Computed values

We ran PBEsol+DMFT on Nb3Co8Ag [No. 156] (at 12 GPa) and found that its electronic specific-heat coefficient γ is 59.63 mJ/(mol K²). When InCo5S8 [No. 12] is calculated with PBEsol+DMFT, the electronic specific-heat coefficient γ is 22.69 mJ/(mol K²).